AM05 gives Se4SnZn3 (space group I-42m) a unit cell volume (Z = 2) of 413.4 Å³.

r2SCANh predicts that CoF6PdRb2 (space group Fm-3m) has a unit cell volume of 592.4 Å³ and a number of atoms in the cell of 40.

LDA predicts that SrScAs (space group P4/nmm) has a unit cell volume of 158.1 Å³, a number of atoms in the cell of 6 and a volume per atom of 26.35 Å³.

LDA gives rutile HfO2 (space group P42/mnm) a unit cell volume of 72.37 Å³, a number of formula units Z of 2 and a volume per atom of 12.06 Å³.

r2SCAN predicts that TiGeO4 (space group Cmmm) has a unit cell volume (Z = 2) of 118.6 Å³ and a volume per atom of 9.880 Å³.

r2SCAN+rVV10 predicts that C12H12ClN3O5 (space group P-1) has a unit cell volume (66 atoms) of 643.5 Å³.

PET-OMat-S (machine-learned potential) gives Cd4Hg6S5Se4Te (space group Pm) a unit cell volume of 582.3 Å³ and a number of formula units Z of 1.

PBEsol predicts that CoMnS2 (space group P-3m1) has a unit cell volume (4 atoms) of 49.49 Å³.

HISS gives stannite copper cadmium tin selenide a unit cell volume (Z = 2) of 392.2 Å³ and a volume per atom of 24.51 Å³.

PET-OMat-S+D3(BJ) (machine-learned potential) predicts that Ag3Al4CuTe8 (space group P-4) has a unit cell volume (Z = 1) of 467.6 Å³.

HSE06 predicts that Al5As3InSb3 (space group P3m1) has a unit cell volume (12 atoms) of 323.7 Å³.

r2SCAN predicts that holmium dititanate pyrochlore has a unit cell volume (Z = 8) of 1016 Å³ and a volume per atom of 11.55 Å³.

PBE+U predicts that Tl4CoO3 (space group C2/c) has a unit cell volume of 777.6 Å³, a number of atoms in the cell of 32 and a volume per atom of 24.30 Å³.

CHGNet 0.3.0 (machine-learned potential) predicts that hexagonal close-packed platinum has a unit cell volume of 31.44 Å³ and a number of atoms in the cell of 2.

MACE-MPA-0 (machine-learned potential) predicts that CdN2Si (space group R3m) has a unit cell volume (hexagonal axes) of 150.9 Å³, a number of formula units Z of 3 and a volume per atom of 12.57 Å³.

PET-OMat-S (machine-learned potential) gives calcium wolframate (space group I4_1/a) a unit cell volume of 325.7 Å³, a number of atoms in the cell of 24 and a volume per atom of 13.57 Å³.

PET-OMat-S (machine-learned potential) predicts that AlAsInSb (space group Pmm2) has a unit cell volume of 355.7 Å³ and a number of atoms in the cell of 12.

r2SCAN gives As2Nb3P2Ta (space group Pmm2) a unit cell volume of 133.6 Å³ and a number of formula units Z of 1.

BEEF-vdW gives Th4Pd15Zn (space group P4/mmm) a unit cell volume of 369.8 Å³ and a number of atoms in the cell of 20.

SevenNet-0 (machine-learned potential) gives Ge2O8SiTi (space group Pmmm) a unit cell volume of 114.4 Å³ and a number of formula units Z of 1.

mBEEF predicts that hexagonal gadolinium oxysulphide (space group P-3m1) has a unit cell volume of 85.74 Å³ and a number of formula units Z of 1.

r2SCAN predicts that AlW4Zr (space group P4/nmm) has a unit cell volume (Z = 2) of 203.6 Å³ and a volume per atom of 16.97 Å³.

r2SCAN predicts that InKSe2 (space group I4/mcm) has a unit cell volume of 461.1 Å³ and a number of atoms in the cell of 16.

r2SCAN gives La2Ni2Rh (space group Immm) a unit cell volume of 195.5 Å³ and a number of formula units Z of 2.